Computed values

compound & space group & theory & remark & total spin moment [μB/formula unit] \\
\hline
NbN & P$\bar{6}$2m & DFT (PBEsol) & - & 0.00 \\
CsCl-type InTe & - & r2SCAN meta-GGA & - & 0.00 \\
FeMn$_{2}$O$_{4}$ & Imm2 & r2SCAN meta-GGA & another spin order may be lower & 1.00 \\
LaGdCd$_{6}$ & P$\bar{6}$m2 & HSE06 hybrid DFT & another spin order may be lower & 7.41 \\
β-MoGe2 & I4/mmm & r2SCAN meta-GGA & - & 0.00 \\
MnAu$_{5}$ & P$\bar{6}$2m & LDA (VWN) & other calculations of this phase find no net moment & 4.26 \\
Pd2Co8Ni & C2/m & HSE03 & another spin order may be lower & 17.25 \\
CoAlO$_{3}$ & R$\bar{3}$ & r2SCAN+U & - & 0.00 \\